Computed values

## NaCl-type lithium iodide
MACE-MPA-0 (machine-learned potential) results
unit cell volume: 221.6 Å³
number of atoms in the cell: 8

## Eu3HgSTe3 (R3m)
MACE-MPA-0 (machine-learned potential) results
unit cell volume (hexagonal axes, Z = 3): 754.2 Å³

## FeB-type hafnium monosilicide
PBEsol results
volume of the conventional unit cell: 133.7 Å³
number of atoms in the cell: 8
volume per atom: 16.71 Å³

## tetragonal GeMgN4Si2 (No. 82)
PET-OMat-S (machine-learned potential) results
volume of the conventional unit cell (16 atoms): 186.5 Å³
volume per atom: 11.66 Å³

## B2 LaZn
PET-OMat-S (machine-learned potential) results
cell volume V (Z = 1): 53.13 Å³

## tetragonal As4GeSnZn2 (No. 82)
PBEsol0 results
volume of the conventional unit cell: 373.2 Å³
number of atoms in the cell: 16

## tetragonal Al4BeCl2Na8O24Si7 (No. 81)
r²SCAN results
cell volume V (Z = 1): 690.9 Å³

## YSc7N8 (R-3m)
PBEsol results
unit cell volume (hexagonal axes, 48 atoms): 554.9 Å³